First-principles data

ZnInGaSe3Te [P1, no. 1], P1 order with 100% unlike pairs
functional: GW (G0W0@r2SCAN)
computed VBM–CBM gap: 2.17 eV

Ga4Al4NP7 [P1, no. 1], In_Ga center (site 1 of 4), 1 in 8
functional: r²SCAN
substitutional energy: 0.60 eV

BaSiTeO6 [P312, no. 149]
functional: r²SCAN
highest phonon frequency ω_max: 815 1/cm
frequency of the highest longitudinal optical (LO) mode at the Γ point: 815 1/cm
average phonon frequency: 425 1/cm
Debye temperature θD from the average phonon frequency: 815 K
largest phonon band gap: 32 1/cm
zero-point vibrational energy: 79.0 meV per atom

Ti3V3C2N4 [P3m1, no. 156]
functional: GGA-PBEsol
wavenumber of the lowest-lying optical phonon at the Brillouin zone centre (negative if imaginary): 120.2 1/cm

TiV4W3 [P4/mmm, no. 123]
functional: r²SCAN
net spin moment: 0.29 μB per atom

TiB [Pnma], Al substituting for B, 1 in 16
functional: GGA-PBEsol
substitutional energy: 3.06 eV

marcasite-type iron diselenide, Br_Se center, in the growth that favours it most
functional: r2SCAN with HSE06 band edges
midgap formation energy: 2.19 eV

Rb3Ac3PuO8 [R-3m, no. 166]
functional: HSE
computed VBM–CBM gap: 3.00 eV

Cu9ZnGa2 [P4/mmm], neutral Zn-on-Cu antisite (site 1 of 4), 48-atom cell
functional: HSE
average DOS within approximately ±0.4 eV of the Fermi level: 0.215 states/eV per atom

Bi8Se3 [C2/m, no. 12], Cl_Se center (6-fold site), 1 in 9
functional: rVV10
remark: doubtful
substitutional energy: -0.52 eV

Sn2PbSi [P3m1, no. 156], at 3 GPa
functional: r²SCAN
wavenumber of the lowest-lying optical phonon at the Brillouin zone centre (negative if imaginary): 18.78 1/cm

Na3Co(NO2)6 [R-3, no. 148]
functional: r2SCAN+U
average phonon frequency of the Na atoms: 174 1/cm
average phonon frequency of the Co atoms: 313 1/cm
average phonon frequency of the N atoms: 828 1/cm
average phonon frequency of the O atoms: 464 1/cm

Cs2Mg3SiAs4 [C222, no. 21]
functional: r2SCAN+rVV10
electron DOS mass mde: 1.4 m_0
Nc at room temperature: 4.3e+19 cm^-3
CB1–CB2 separation: 0.19 eV
hole effective mass: 0.95 m_0
m*_DOS,h: 1.0 m_0
VB effective density of states at room temperature: 2.6e+19 cm^-3

HoNiGa [Pnma, no. 62]
functional: r²SCAN
incompressibility: 102 GPa

SrTa2O6(001) with a SnTe(110) overlayer
functional: r2SCAN+rVV10 with HSE06 band edges
valence band offset of SnTe with respect to SrTa2O6: 4.28 eV
conduction band offset of SnTe with respect to SrTa2O6: -0.273 eV

Ni3Cu [P4/mmm, no. 123]
functional: GGA-PBEsol
plasma frequency per spin channel: 3.2 eV
per-spin electronic density of states D(EF): 0.61 per eV per atom
EPC constant λ (each spin): 0.17
transport EPC parameter in each spin channel: 0.18

Mg2In [Pmmn, no. 59]
functional: r²SCAN
volume-normalized absorption cross section of a small nanosphere in water (400–700 nm): 6.0 μm²/μm³
volume-normalized absorption cross section of a small nanosphere in water (700–1350 nm): 2.1 μm²/μm³

non-crystalline SiSe (atomic ratio Si:Se = 37:63)
functional: r2SCAN+rVV10
remark: a learned potential made the glass; this method failed its lab check; its conductivities tend to be low
Allen-Feldman thermal conductivity at room temperature: 0.173 W/m·K
thermal diffusivity coefficient at room temperature: 0.143 mm²/s

KCdAs [P4/nmm]
functional: GW (G0W0@r2SCAN)
computed Eg (direct): 1.02 eV
quasiparticle weight at the valence band maximum: 0.74
renormalisation factor Z at the conduction-band minimum: 0.76
computed E_gap with SO coupling: 0.94 eV
computed lowest direct energy gap with spin–orbit effects: 0.94 eV

WRu2Si [P4/mmm, no. 123]
functional: PET-OMAD-S (machine-learned potential)
heat of formation: -0.41 eV per atom

EuLaPt2Zn2 [P-3m1]
functional: r²SCAN
net spin moment: 1.20 μB per atom

Np2H2Br3Cl [P3m1, no. 156]
functional: r2SCAN+rVV10
VB effective density of states at room temperature: 1.4e+21 cm^-3
energy offset ΔE to the next same-spin valence band: 0.00 eV
energy offset to the valence-band maximum of the other spin channel: 0.19 eV

NiRh2Sn4 [C2/m, no. 12]
functional: r²SCAN
plasma frequency ωp: 4.20 eV
RMS Fermi velocity: 5.84 ×10⁵ m/s
ρ0λ product: 17.0 ×10⁻¹⁶ Ω m²
plasma frequency along the direction where it is lowest: 3.23 eV
largest intraband plasma frequency: 4.65 eV
ρ × λ (best axis): 14.1 ×10⁻¹⁶ Ω m²

Pb2OF2 [P4_2/nmc, no. 137]
functional: r²SCAN
F 2p orbital occupancy per atom: 5.6
fluorine 2p band centre (filled states only, valence band top at zero): -3.15 eV

magnesium tantalate [P4_2/mnm, no. 136]
functional: PBE0
heat of formation: -2.99 eV per atom

vertical Mo0.75W0.25Se2/MoSe2 heterostructure of monolayers
functional: HSE06 with r2SCAN's spin-orbit shift
computed band gap Eg of MoSe2: 1.795 eV
computed band gap Eg of Mo0.75W0.25Se2: 1.776 eV

Sr5As2P6 [C2/m, no. 12], valence-band holes
functional: r2SCAN + spin-orbit coupling
remark: The undoped crystal's own electrons and holes change the coefficient by 10 μV/K or more up to 10¹⁸ per cm³ at 900 K, and the second set's often at heavier doping and lower temperature too. Those values hang on the gap, and on giving electrons and holes the same relaxation time. r2SCAN usually makes a gap too narrow. HSE06 gives these bands a gap of 1.70 eV
peak relaxation-time-normalized power factor at room temperature: 8.7 ×10¹⁰ W/(m K² s)
peak relaxation-time-normalized power factor at 600 K: 20 ×10¹⁰ W/(m K² s)
peak relaxation-time-normalized power factor at 900 K: 27 ×10¹⁰ W/(m K² s)

Na2V(SO4)F3 [P-1, no. 2]
functional: r2SCAN+U
C11: 94.8 GPa
C12: 34.4 GPa
C13: 33.8 GPa
C22: 92.2 GPa
C23: 37.8 GPa
C33: 80.5 GPa

grossite (calcium dialuminate)
functional: r²SCAN
Al 3p orbital occupancy per atom: 0.7
aluminum 3p band centre (filled states only, valence band top at zero): -3.06 eV
O 2p orbital occupancy per atom: 5.2
oxygen 2p band centre (filled states only, valence band top at zero): -2.04 eV

Rb2BeGeO4 [Fddd, no. 70]
functional: r²SCAN
me*: 0.45 m_0

Bi2CuSnSe5 [Cmc21]
functional: r2SCAN+rVV10
orbital-resolved DOS at EF for Bi 6s (eV⁻¹ per Bi atom): 0.010
orbital-resolved DOS at EF for Bi 6p (eV⁻¹ per Bi atom): 0.10
orbital-resolved DOS at EF for Cu 3d (eV⁻¹ per Cu atom): 0.16
orbital-resolved DOS at EF for Sn 5s (eV⁻¹ per Sn atom): 0.52
orbital-resolved DOS at EF for Sn 5p (eV⁻¹ per Sn atom): 0.070
orbital-resolved DOS at EF for Se 4p (eV⁻¹ per Se atom): 0.28

Ca3ZnO4 [Pmn2_1, no. 31]
functional: r²SCAN
remark: signs depend on the cell's orientation
lattice contribution to the linear electro-optic coefficient r33: -2.17 pm/V
lattice contribution to the linear electro-optic coefficient r13: -0.30 pm/V
lattice contribution to the linear electro-optic coefficient r23: -0.24 pm/V
lattice contribution to the linear electro-optic coefficient r42: -0.04 pm/V
lattice contribution to the linear electro-optic coefficient r51: -0.03 pm/V